Computed values

## Ta2RuNi5 (Cmmm)
r2SCAN results
unit-cell volume (16 atoms): 199.2 Å³

## Tl3BaCdTa3O14 (R-3m)
r2SCAN+rVV10 results
conventional cell volume (hexagonal axes, Z = 3): 885.1 Å³

## Cu2CdSnTe4 (I-4)
r2SCAN+rVV10 results
unit cell volume (Z = 2): 475.2 Å³

## BaCaAlRuO6 (P1)
r2SCAN results
unit-cell volume (Z = 1): 115.9 Å³
volume per atom: 11.59 Å³